Simulation summary

DFT-r2SCAN run on χ-WCo3 finished: energy above the ground-state hull = 88 meV atom⁻¹, E_coh per atom = 5.45 eV/atom, DOS at the Fermi level = 0.67 per eV per atom, bare Sommerfeld coefficient = 6.36 mJ/(mol K²), mass per unit volume = 13.02 g/cm³, formation energy with SOC = 0.094 eV/atom
DFT-r2SCAN run on WFeCo2 (Fm-3m, No. 225) finished: energy above the ground-state hull = 202 meV atom⁻¹, E_coh per atom = 5.43 eV/atom, DOS at the Fermi level = 0.57 per eV per atom, bare Sommerfeld coefficient = 5.40 mJ/(mol K²), mass per unit volume = 11.93 g/cm³, formation energy with SOC = 0.102 eV/atom
DFT-r2SCAN run on Sr2Eu2SnF10 (I4/mmm, No. 139) finished: energy above the ground-state hull = 118 meV atom⁻¹, E_coh per atom = 5.12 eV/atom, DOS at the Fermi level = 0.22 per eV per atom, bare Sommerfeld coefficient = 7.7 mJ/(mol K²), mass per unit volume = 5.35 g/cm³, formation energy with SOC = -3.784 eV/atom
r²SCAN+rVV10 run on Sr2PdAs2 (C2/m, No. 12) finished: energy above the ground-state hull = 45 meV atom⁻¹, E_coh per atom = 4.01 eV/atom, DOS at the Fermi level = 0.43 per eV per atom, bare Sommerfeld coefficient = 5.10 mJ/(mol K²), mass per unit volume = 5.63 g/cm³
DFT-r2SCAN run on YMgPt2Al2 (P-3m1) finished: energy above the ground-state hull = 32 meV atom⁻¹, E_coh per atom = 5.11 eV/atom, DOS at the Fermi level = 0.46 per eV per atom, bare Sommerfeld coefficient = 6.42 mJ/(mol K²), mass per unit volume = 8.45 g/cm³, formation energy with SOC = -1.035 eV/atom
DFT-r2SCAN run on LaSbP2 (Cm, No. 8) finished: energy above the ground-state hull = 86 meV atom⁻¹, E_coh per atom = 4.18 eV/atom, DOS at the Fermi level = 0.01 per eV per atom, bare Sommerfeld coefficient = 0.08 mJ/(mol K²), mass per unit volume = 5.41 g/cm³, formation energy with SOC = -0.868 eV/atom
DFT-r2SCAN run on Pd4Cu3Au (Pmma, No. 51) finished: energy above the ground-state hull = 36 meV atom⁻¹, E_coh per atom = 4.02 eV/atom, DOS at the Fermi level = 0.52 per eV per atom, bare Sommerfeld coefficient = 9.76 mJ/(mol K²), mass per unit volume = 11.97 g/cm³, formation energy with SOC = -0.090 eV/atom
DFT-r2SCAN run on Pd4Se (P-42_1c, No. 114) finished: energy above the ground-state hull = 0.0 meV atom⁻¹, E_coh per atom = 3.96 eV/atom, DOS at the Fermi level = 0.45 per eV per atom, bare Sommerfeld coefficient = 5.25 mJ/(mol K²), mass per unit volume = 10.6 g/cm³; vs measured: density = 10.74 g/cm³ (pycnometry)